DFT results

CaNiO$_{7}$P$_{2}$ [P$\bar{1}$], (100) face, top layer O, then O and O, from the bulk band edges; r²SCAN+U; surface ionization energy: 7.3 eV
Mg3ZnAl12 [P4/mmm]; r²SCAN; mean Bader charge (Mg): 1.55 e; mean Bader charge (Zn): -0.50 e; mean Bader charge (Al): -0.35 e
PdAuAl [P-62m]; r²SCAN; bulk modulus: 156 GPa
GdNi$_{2}$Ga intermetallic [Pmma]; r²SCAN (remark: the magnetic order is undecided); net moment: 0.0 μB per atom
Sc$_{2}$NiCu intermetallic [P2$_{1}$/m], (10$\bar{1}$) face, non-spin-polarized; r²SCAN; surface energy: 1.5 J/m²
KLiPu2O4 [Cmcm]; r²SCAN+U; nearest neighbours (Li–O): 1.91 Å; nearest neighbours (Pu–O): 2.31 Å; nearest neighbours (K–O): 2.91 Å
cobalt vanadium oxide Co$_{3}$V$_{2}$O$_{8}$ [Cmc2$_{1}$]; r²SCAN+U; electron density of states mass: 4.9 m_e; effective density of conduction states at 300 K: 2.7e+20 per cm³; distance to the next conduction band of its spin: 0.00 eV; distance to the conduction bottom of the other spin: 0.07 eV; hole mass: 3.1 m_e; hole density of states mass: 2.1 m_e
Cu2Cr3SbSe8 [R-3m], spins up-up-down; r²SCAN; net moment: 0.2 μB per atom
Ca$_{4}$Ni$_{2}$Zn$_{3}$ intermetallic [C2/m]; r²SCAN; energy of formation: -0.2 eV per atom
Ti–Nb–La–Zr–O glass (20.2 at.% Ti, 7.5 at.% Nb, 3.3 at.% La, 1.6 at.% Zr and 67.4 at.% O); r²SCAN+rVV10 (remark: a learned potential made the glass; this method failed its lab check; its conductivities tend to be low); Allen-Feldman thermal conductivity at 300 K: 0.993 W/(m K); thermal diffusivity at 300 K: 0.400 mm²/s
Mg–Al–Hf–O glass (14.6 at.% Mg, 14.2 at.% Al, 11.8 at.% Hf and 59.4 at.% O); r²SCAN+rVV10 (remark: a learned potential made the glass); electronic dielectric constant: 3.35; static dielectric constant: 13.1
yttrium rhodium oxide YRh$_{3}$O$_{6}$ [Cmmm]; r²SCAN; volume: 12 Å³ per atom
cesium rhenium fluoride CsReF$_{8}$ [P4/nmm], electrons in the conduction band; r²SCAN+SOC (remark: The electrons are so heavy that they may hop rather than move in bands, which the calculation assumes); highest power factor over relaxation time (300 K): 6.9 ×10¹⁰ W/(m K² s); highest power factor over relaxation time (600 K): 5.1 ×10¹⁰ W/(m K² s); highest power factor over relaxation time (900 K): 3.7 ×10¹⁰ W/(m K² s)
zirconium titanium platinum silicide ZrTiPt$_{2}$Si$_{2}$ [P$\bar{4}$m2]; HSE06; theoretical band gap: 1.8 eV
anatase O$_{2}$Ti, vacancy-mediated yttrium diffusion on the titanium sublattice, 5- charge state; RPA+ on r²SCAN's orbitals (remark: The guest and the vacancy have formal charges of one sign, so they may repel, and be kept together only by the definition; this method missed its lab check); migration barrier (along [0 1 0]): 1.98 eV
MgTeO3 [Pnma]; r²SCAN (remark: without LO-TO splitting); top optical phonon: 715 cm⁻¹
HfCuAg intermetallic [P4/nmm]; r²SCAN; sizes of spin moments (with spin-orbit coupling, Hf): 0.16 μB; net spin moment (with spin-orbit coupling): 0.38 μB per formula unit
film of hexagonal Pt$_{2}$B (0001) on cubic chromium nitride (100); r²SCAN+rVV10; shortest distance across: 2.15 Å; interface dipole: 1.52 eV
CoAu$_{5}$ intermetallic [Cmmm]; EAM (force field) (remark: not the ground state; doubtful: it relaxed to a cell whose proportions differ from the given one's by over 8%); lowest optical phonon at the zone centre (negative if imaginary): 70.15 cm⁻¹
sodium silver antimonide Na$_{2}$AgSb [Cmcm]; r²SCAN+rVV10 shifted to the HSE06 gap; refractive index at 589 nm (along a): 3.38; refractive index at 589 nm (along b): 5.20; refractive index at 589 nm (along c): 3.52
film of cubic gallium arsenide (110) on orthorhombic neodymium(III) sulfide (101); r²SCAN+rVV10; work of separation: 0.625 J/m²; shortest distance across: 2.38 Å; interface dipole: 0.662 eV
CaCuO$_{6}$Se$_{2}$ [C2/c]; r²SCAN; elastic constant (C44): 49.3 GPa; elastic constant (C55): 24.5 GPa; elastic constant (C66): 19.4 GPa; elastic constant (C15): 4.7 GPa; elastic constant (C25): 12.6 GPa; elastic constant (C35): 14.5 GPa
LiCuSe [Pnma]; r²SCAN shifted to the HSE06 gap; refractive index at 589 nm (along a): 3.03; refractive index at 589 nm (along b): 3.01; refractive index at 589 nm (along c): 3.16
Mg2GaSbN4 [Pmn21]; Boltzmann equation in the hybrid HSE06; share of the lattice thermal conductivity that is tunnelling between modes at 300 K by the Boltzmann equation in HSE06: 0.32 %; ratio of the best direction's lattice thermal conductivity to the worst's at 300 K by the Boltzmann equation in HSE06: 1.55; lattice thermal conductivity in its worst direction at 300 K by the Boltzmann equation in HSE06: 49.92 W/(m K); mean width of the phonons, as a share of their frequency, in HSE06 at 300 K: 0.4 %; mean lattice thermal conductivity in HSE06 at 300 K: 63.73 W/(m K)